When PbZrSi2O8 (C2/m) is calculated with r2SCAN+rVV10, the density is 5.97 g/cm³ and the cohesive energy is 6.16 eV/atom.